Computed values

## NiCoFe2B4 in Cm, #8
PET-OMat-S (machine-learned potential) results
unit cell volume (16 atoms): 126.3 Å³
volume per atom: 7.895 Å³

## Mg3AsCl3 in Pm-3m
DFT (PBEsol) results
unit cell volume (Z = 1): 145.7 Å³
volume per atom: 20.81 Å³